Calculated properties

r²SCAN+rVV10 run on trigonal GeSiTe3 [No. 162] (remark: without scattering by electrons; metallic, and in good metals electrons carry most of the heat; the lattice part leaves out scattering by electrons, so may be too high) finished: largest principal value of the lattice thermal conductivity tensor at 300 K from r²SCAN with van der Waals interactions = 3.0 W m-1 K-1